Simulation summary

According to r2SCAN, triclinic Rb2NaNpF6 in No. 2 has a hull distance of 57 meV atom⁻¹, a cohesive energy of 4.61 eV atom⁻¹, a density of 4.90 g/cc and a formation energy with SOC of -3.367 eV atom⁻¹.
According to r2SCAN, orthorhombic Sm2ThS5 in No. 62 (remark: 4f levels left out) has a hull distance of 9 meV atom⁻¹ and a density of 6.23 g/cc.